crystal & symmetry & system & theory & median mean free path (MFP) of heat-conducting phonons [nm] & median group velocity of heat-carrying phonons [km/s] & median relaxation time of heat-carrying phonons [ps] \\
\hline
cristobalite-type BAsO₄ & I4̄, #82 & at 300 kelvin & r²SCAN & 72 & 4.0 & 18 \\
pyroxene CaMnGe₂O₆ & - & at 600 kelvin & r2SCAN+U & 8.4 & 2.9 & 2.7 \\